Computed values

| crystal | symmetry | method | average QTAIM atomic volume of Sr [Å3] | average QTAIM atomic volume of Pt [Å3] | average QTAIM atomic volume of Ga [Å3] | average QTAIM atomic volume of P [Å3] |
|---|---|---|---|---|---|---|
| Sr2Pt4Ga3P | #115 | r²SCAN | 17.5 | 24.4 | 14.4 | 17.4 |